DFT results

compound	symmetry	system	functional	remark	result
Al1 N5 Sc3 Y1	I4mm	-	DFT-PBEsol	-	frequency of the lowest Γ-point optical mode (negative values denote imaginary frequencies) -168.8 cm⁻¹
Mg2Cd2Hg2TeS5	C2	-1.5% uniaxial strain along [010]	MACE-MPA-0 (machine-learned potential)	-	frequency of the lowest Γ-point optical mode (negative values denote imaginary frequencies) 14.56 cm⁻¹
Mo1 V4	R-3m	-	DFT-PBEsol	-	frequency of the lowest Γ-point optical mode (negative values denote imaginary frequencies) 213.3 cm⁻¹
WC-type ZrSe	P-6m2	-	DFT-HSE06	-	frequency of the lowest Γ-point optical mode (negative values denote imaginary frequencies) 238.3 cm⁻¹
Cr2 Ni1 Sn3	Cmmm	-	DFT-PBEsol	-	frequency of the lowest Γ-point optical mode (negative values denote imaginary frequencies) 74.00 cm⁻¹
Hg1 Mg3 Mn2 S6	P3m1	-	DFT-HSE06	not the ground state	frequency of the lowest Γ-point optical mode (negative values denote imaginary frequencies) 28.21 cm⁻¹
Se3 Si1 Tl2	P-1	-	DFT-PBEsol	-	frequency of the lowest Γ-point optical mode (negative values denote imaginary frequencies) 24.00 cm⁻¹
La1 S1 Se1 Tl1	P-6m2	-	SevenNet-l3i5 (machine-learned potential)	-	frequency of the lowest Γ-point optical mode (negative values denote imaginary frequencies) 27.31 cm⁻¹
In1 Pd2 Zn1	Fm-3m	-	DFT-HSE06	-	frequency of the lowest Γ-point optical mode (negative values denote imaginary frequencies) 111.4 cm⁻¹
Si1 W1	P4/nmm	-	DFT (LDA)	-	frequency of the lowest Γ-point optical mode (negative values denote imaginary frequencies) 171.5 cm⁻¹
Al1 Co1 Li1 V1	F-43m	+2.4% (001) biaxial strain, out-of-plane dimension fixed	DFT-PBEsol	-	frequency of the lowest Γ-point optical mode (negative values denote imaginary frequencies) 215.8 cm⁻¹
Zr4GeSi	I422	-1.5% biaxial strain in the (100) plane	DFT-PBEsol	-	frequency of the lowest Γ-point optical mode (negative values denote imaginary frequencies) 136.8 cm⁻¹
Al2 Co3 Ga1	P4/mmm	-	DFT-HSE06	-	frequency of the lowest Γ-point optical mode (negative values denote imaginary frequencies) 156.8 cm⁻¹
Ag1 Au2 Sn1	R3m	-	DFT-HSE06	-	frequency of the lowest Γ-point optical mode (negative values denote imaginary frequencies) 51.45 cm⁻¹
Mg2HgZn2S5	R3m	-	DFT-r2SCAN	-	frequency of the lowest Γ-point optical mode (negative values denote imaginary frequencies) 24.23 cm⁻¹
C1 Ge1 Si6	P3m1	(0001) plane strained biaxially by +0.5%	DFT-HSE06	-	frequency of the lowest Γ-point optical mode (negative values denote imaginary frequencies) 67.97 cm⁻¹
PbHg5Se6	C2/m	-	BEEF-vdW	-	frequency of the lowest Γ-point optical mode (negative values denote imaginary frequencies) -38.88 cm⁻¹
Kr	P63/mmc	at 3 GPa	optB86b-vdW	-	frequency of the lowest Γ-point optical mode (negative values denote imaginary frequencies) 47.41 cm⁻¹
Al1 As1 In3 P3	Amm2	(010) plane strained biaxially by -2.4%	r²SCAN+D3(BJ)-ATM	-	frequency of the lowest Γ-point optical mode (negative values denote imaginary frequencies) 49.71 cm⁻¹; mean high-frequency relative permittivity 9.113; isotropically averaged refractive index n(λ → ∞) 3.019
Al1 In1 Sn2	P4/mmm	-	BEEF-vdW	-	frequency of the lowest Γ-point optical mode (negative values denote imaginary frequencies) 41.27 cm⁻¹
CsH2N	P1	-	DFT-PBEsol	-	frequency of the lowest Γ-point optical mode (negative values denote imaginary frequencies) 122.9 cm⁻¹; mean high-frequency relative permittivity 2.897; isotropically averaged refractive index n(λ → ∞) 1.702
Cu2 Sn1 Zr1	Fm-3m	-	DFT-PBEsol	-	frequency of the lowest Γ-point optical mode (negative values denote imaginary frequencies) 128.9 cm⁻¹
Bi1 In1 Zr4	Cmmm	-	MACE-MPA-0 (machine-learned potential)	-	frequency of the lowest Γ-point optical mode (negative values denote imaginary frequencies) 45.90 cm⁻¹
Cs1 O2 Sc1	P63/mmc	-	DFT (LDA)	-	frequency of the lowest Γ-point optical mode (negative values denote imaginary frequencies) 51.58 cm⁻¹; mean high-frequency relative permittivity 4.708; isotropically averaged refractive index n(λ → ∞) 2.170; birefringence n∥ − n⊥ relative to the optic axis -0.095